Task: estimate the r2SCAN+rVV10 result for amorphous Ti63Hf37 oxide (remark: a learned potential made the glass).
Answer: specific heat capacity in the harmonic approximation at 100 K 0.162 J/g·K, specific heat capacity in the harmonic approximation at 150 K 0.255 J/g·K, specific heat capacity in the harmonic approximation at 200 K 0.330 J/g·K, specific heat capacity in the harmonic approximation at 250 K 0.387 J/g·K, specific heat capacity in the harmonic approximation at 300 K 0.429 J/g·K and specific heat capacity in the harmonic approximation at 400 K 0.483 J/g·K

Task: estimate the r²SCAN result for BaMg2Ag (#63).
Answer: barium 5d density of states at the Fermi energy per eV per barium atom 0.97 and silver 4d density of states at the Fermi energy per eV per silver atom 0.027

Task: estimate the GGA-PBEsol result for Ti2Mo2CN (#44) (ε_biax = -4.5% in the (100) plane).
Answer: electronic density of states near the Fermi level (within about 0.2 eV) 0.716 states/eV per atom, E(ε) − E(0) 58.46 meV/atom and half-trace of the in-plane stress tensor (compression negative) -19.34 GPa

Task: estimate the r²SCAN result for C_B in Mo5B2P (#69) (substitution level 1/8).
Answer: energy of substitution 1.8 eV

Q: What does GW (G0W0 from r2SCAN) give for NaAlP2S6 (#163) (start: r²SCAN)?
A: The theoretical VBM–CBM gap is 4.2 eV.

Q: What does r2SCAN+rVV10 shifted to the HSE06 gap give for C13H18N2O4S (P-1)?
A: The refractive index at 589 nm in a direction 35° from the a axis is 1.59, the refractive index at 589 nm at 32° to the c axis is 1.71 and the principal refractive index at 589 nm (27° from b) is 1.77.

Task: estimate the HSE06 + SOC result for electrons in the conduction band of La4YN5 (#79).
Answer: maximum power factor per unit relaxation time (PF/τ) at 300 K 3.3 ×10¹⁰ W/(m K² s), maximum power factor per unit relaxation time (PF/τ) at 600 K 8.9 ×10¹⁰ W/(m K² s) and maximum power factor per unit relaxation time (PF/τ) at 900 K 16 ×10¹⁰ W/(m K² s)

Q: What does r2SCAN+rVV10 and r2SCAN give for ZrWMoO8 (#156)?
A: The wavenumber of the most intense Raman band is 781 cm-1, the percentage contribution of the strongest mode to the total integrated Raman intensity is 39, the differential Raman cross section per unit volume of the strongest line is 420 ×10⁻⁹ per cm per sr, the Raman efficiency summed over all modes is 1100 ×10⁻⁹ per cm per sr and the mean ε_∞ is 3.80.